{"formula": "Pt(001) in contact with Al-terminated γ-LiAlO2-type LiAlO2(101)", "xc": "r²SCAN+rVV10", "remark": "this method failed a lab check: a work of adhesion's change between two substrates", "interfacial cleavage energy [J/m2]": 1.46, "effective work of adhesion min(W_sep, 2γ_metal) [J/m2]": 1.46, "angle of contact [deg]": 115}
{"formula": "Fm-3m Al(100) on Cmcm Ta3N5(023)", "xc": "r²SCAN+rVV10", "remark": "this method failed a lab check: work of separation", "work of separation (WoS) [J/m2]": 1.48}
{"formula": "P6_3/mmc RhTe(10-10)/R3m BaTiO3(11-20) stack, coincidence cell 2", "xc": "r²SCAN+rVV10", "remark": "this method failed a lab check: work of separation", "work of separation (WoS) [J/m2]": 0.365}
{"formula": "P63/mmc Hf(10-11) on Pnnm FeSe2(001)", "xc": "r²SCAN+rVV10", "remark": "this method failed a lab check: work of separation", "work of separation (WoS) [J/m2]": 3.46}
{"formula": "P63/mcm Hf5Ge3(10-10) on Pm-3m ScAl3(110)", "xc": "r²SCAN+rVV10", "work of separation (WoS) [J/m2]": 3.11, "shortest interatomic distance across the interface [Å]": 2.55, "work function of Hf5Ge3 minus that of ScAl3 [eV]": -0.25}
{"formula": "Fm-3m Ag(110)/P4_132 Mo3Al2C(110) stack", "xc": "r²SCAN+rVV10", "work of separation (WoS) [J/m2]": 2.80, "shortest interatomic distance across the interface [Å]": 2.57, "work function of Ag minus that of Mo3Al2C [eV]": 0.0652}
{"formula": "Fm-3m CoSi2(111)/I4/mmm Mn2Au(103) stack", "xc": "r²SCAN+rVV10", "work of separation (WoS) [J/m2]": 3.07, "shortest interatomic distance across the interface [Å]": 2.38, "work function of CoSi2 minus that of Mn2Au [eV]": 0.763}
{"formula": "P6_3/mmc Co(0001)/P6_3/mmc InGaO3(0001) stack", "xc": "r²SCAN+rVV10", "remark": "this method failed a lab check: work of separation", "work of separation (WoS) [J/m2]": 1.23}
{"formula": "Fm-3m NaBr(100)/P-4m2 CdZnTe2(001) [zincblende (100)] stack", "xc": "r²SCAN+rVV10", "work of separation (WoS) [J/m2]": 0.23, "shortest interatomic distance across the interface [Å]": 2.76, "dipole potential step across the interface [eV]": -0.98}
{"formula": "Im-3m Li(110)/Im-3m Nb(110) stack", "xc": "r²SCAN+rVV10", "work of separation (WoS) [J/m2]": 1.93, "shortest interatomic distance across the interface [Å]": 2.94, "work function of Li minus that of Nb [eV]": -1.48}
{"formula": "Ni(111) on Ta-ended TaN(10−12) (tungsten carbide structure)", "xc": "r²SCAN+rVV10", "interfacial cleavage energy [J/m2]": 4.47, "effective work of adhesion min(W_sep, 2γ_metal) [J/m2]": 4.47, "angle of contact [deg]": 36.0, "equilibrium interface separation d_eq [Å]": 1.78}
{"formula": "Au(111) on ZrN(110) (rock salt structure)", "xc": "r²SCAN+rVV10", "interfacial cleavage energy [J/m2]": 2.88, "effective work of adhesion min(W_sep, 2γ_metal) [J/m2]": 2.45, "angle of contact [deg]": 0, "equilibrium interface separation d_eq [Å]": 2.30}
{"formula": "Cc Cu2SnS3(010)/I-42d CuAlS2(110) stack", "xc": "r²SCAN+rVV10", "work of separation (WoS) [J/m2]": 1.44, "shortest interatomic distance across the interface [Å]": 2.25, "dipole potential step across the interface [eV]": 0.361}
{"formula": "R-3m Sb(0001)/Pmmn Cu3Sn(021) stack", "xc": "r²SCAN+rVV10", "work of separation (WoS) [J/m2]": 0.76, "shortest interatomic distance across the interface [Å]": 2.58, "work function of Sb minus that of Cu3Sn [eV]": -0.44}
{"formula": "CuAu(101) in contact with orthorhombic perovskite-type CaTiO3(100)", "xc": "r²SCAN+rVV10", "remark": "this method failed a lab check: a work of adhesion's change between two substrates", "interfacial cleavage energy [J/m2]": 0.79, "effective work of adhesion min(W_sep, 2γ_metal) [J/m2]": 0.79, "angle of contact [deg]": 116}
{"formula": "I-42d CaGeN2(110)/Fm-3m BaF2(111) stack", "xc": "r²SCAN+rVV10", "work of separation (WoS) [J/m2]": 0.862, "shortest interatomic distance across the interface [Å]": 1.97, "dipole potential step across the interface [eV]": 0.666}
{"formula": "P6_3mc BeO(10-10)/F-43m InAs(110) stack, coincidence cell 2", "xc": "r²SCAN+rVV10", "work of separation (WoS) [J/m2]": 0.685, "shortest interatomic distance across the interface [Å]": 2.32, "dipole potential step across the interface [eV]": -0.310}
{"formula": "P-3m1 AgScSe2(10-10)/P-3m1 La2O3(0001) stack, coincidence cell 2", "xc": "r²SCAN+rVV10", "work of separation (WoS) [J/m2]": 1.38, "shortest interatomic distance across the interface [Å]": 1.96, "dipole potential step across the interface [eV]": 1.59}
{"formula": "Pm-3m CoAl(100)/Ccce AuSn4(010) stack", "xc": "r²SCAN+rVV10", "work of separation (WoS) [J/m2]": 3.92, "shortest interatomic distance across the interface [Å]": 2.60, "work function of CoAl minus that of AuSn4 [eV]": -0.26}
{"formula": "Pmn2_1 Te2SO7(010)/Fm-3m NaF(100) stack", "xc": "r²SCAN+rVV10", "work of separation (WoS) [J/m2]": 0.118, "shortest interatomic distance across the interface [Å]": 2.36, "dipole potential step across the interface [eV]": -0.225}
{"formula": "F-43m AlSb(110) on Fm-3m PbSe(110)", "xc": "r²SCAN+rVV10", "work of separation (WoS) [J/m2]": 1.10, "shortest interatomic distance across the interface [Å]": 2.44}
{"formula": "P-1 HfZrO4(001) [baddeleyite (001)]/Fm-3m ZrO2(110) stack", "xc": "r²SCAN+rVV10", "work of separation (WoS) [J/m2]": 2.12, "shortest interatomic distance across the interface [Å]": 1.94, "dipole potential step across the interface [eV]": 1.71}
{"formula": "Fm-3m TiN(100)/Pm-3m ScRh3(100) stack", "xc": "r²SCAN+rVV10", "work of separation (WoS) [J/m2]": 3.00, "shortest interatomic distance across the interface [Å]": 2.17, "work function of TiN minus that of ScRh3 [eV]": -2.10}
{"formula": "F-43m CdSe(110)/Fdd2 Au2O3(010) stack", "xc": "r²SCAN+rVV10", "work of separation (WoS) [J/m2]": 1.55, "shortest interatomic distance across the interface [Å]": 2.18, "dipole potential step across the interface [eV]": -0.82}
{"formula": "I4/mmm MoSi2(001)/P2_1/c Ag2SiS3(001) stack", "xc": "r²SCAN+rVV10", "remark": "this method failed a lab check: work of separation", "work of separation (WoS) [J/m2]": 0.909}
{"formula": "Ag(111) on Co-ended CoSi(111) (FeSi structure)", "xc": "r²SCAN+rVV10", "interfacial cleavage energy [J/m2]": 2.16, "effective work of adhesion min(W_sep, 2γ_metal) [J/m2]": 2.16, "angle of contact [deg]": 42, "equilibrium interface separation d_eq [Å]": 1.76}
{"formula": "Pnma ZrGe(001)/P-3m1 HfTe2(0001) stack", "xc": "r²SCAN+rVV10", "work of separation (WoS) [J/m2]": 0.89, "shortest interatomic distance across the interface [Å]": 2.85, "work function of ZrGe minus that of HfTe2 [eV]": -0.91}
{"formula": "I-42d CuInS2(101) on I-42d CuAlSe2(101)", "xc": "r²SCAN+rVV10", "interfacial separation energy per unit area [J/m2]": 1.37, "shortest interatomic distance across the interface [Å]": 2.25, "potential energy step across the interfacial dipole layer [eV]": 0.18}
{"formula": "P4_132 Mo3Al2C(100)/P6/mmm TaB2(10-12) stack", "xc": "r²SCAN+rVV10", "work of separation (WoS) [J/m2]": 4.49, "shortest interatomic distance across the interface [Å]": 1.64, "work function of Mo3Al2C minus that of TaB2 [eV]": 0.17}
{"formula": "Pnma CaZrO3(010) on P4mm BaTiO3(100)", "xc": "r²SCAN+rVV10", "work of separation (WoS) [J/m2]": 2.94, "shortest interatomic distance across the interface [Å]": 1.91, "dipole potential step across the interface [eV]": -2.13}
{"formula": "Cmmm Nb5B6(010)/Cmcm BaPd(010) stack", "xc": "r²SCAN+rVV10", "work of separation (WoS) [J/m2]": 2.05, "shortest interatomic distance across the interface [Å]": 2.51, "work function of Nb5B6 minus that of BaPd [eV]": 2.00}
{"formula": "Ibam V6Si5(110)/Cmcm TaB(111) stack", "xc": "r²SCAN+rVV10", "work of separation (WoS) [J/m2]": 4.78, "shortest interatomic distance across the interface [Å]": 2.10, "work function of V6Si5 minus that of TaB [eV]": 0.512}